Task: estimate the r²SCAN+U result for monoclinic InTiO₃ (space group P2₁/c).
Answer: volume of the unit cell (80 atoms) 1103 Å³

Q: What does r2SCAN meta-GGA give for monoclinic Ca₂PbSnSi₂O₁₀ (space group P2₁)?
A: The volume of the conventional unit cell is 428.2 Å³ and the number of atoms in the cell is 32.

Q: What does LAK give for orthorhombic NbMo (space group Cmmm)?
A: The unit-cell volume (Z = 2) is 69.86 Å³ and the volume per atom is 17.46 Å³.

Q: What does r2SCAN meta-GGA give for cubic MgPdAgSn (space group F4̄3m)?
A: The volume of the unit cell (16 atoms) is 285.1 Å³ and the volume per atom is 17.82 Å³.

Q: What does EAM (force field) give for hexagonal NiAg₃ (space group P6̄m2)?
A: The volume of the unit cell (Z = 1) is 63.59 Å³.

Q: What does DFT-LDA give for Co2NiSi6 (space group P-3m1)?
A: The cell volume V (9 atoms) is 111.6 Å³.

Q: What does DFT (PBE) give for orthorhombic ordered Mg₀.₇₅Zn₀.₂₅Se (space group Cmmm)?
A: The volume of the unit cell is 328.5 Å³, the number of atoms in the cell is 16 and the volume per atom is 20.53 Å³.

Q: What does HSE06 hybrid DFT give for orthorhombic HfZr₄ (space group Immm)?
A: The cell volume is 230.3 Å³ and the number of formula units Z is 2.

Task: estimate the r²SCAN+rVV10 result for BaPdAuBi2 (space group P21/m).
Answer: unit cell volume 274.2 Å³ and number of formula units Z 2

Task: estimate the SCAN result for ZnAl2B6 (space group P6/mmm).
Answer: unit cell volume (9 atoms) 77.20 Å³

Task: estimate the r2SCAN meta-GGA result for trigonal CsTlTeF₆ (space group P3).
Answer: unit cell volume 169.7 Å³ and number of atoms in the cell 9

Q: What does r²SCAN+SOC give for TiPdAl (space group P63/mmc)?
A: The volume of the unit cell is 91.25 Å³ and the number of formula units Z is 2.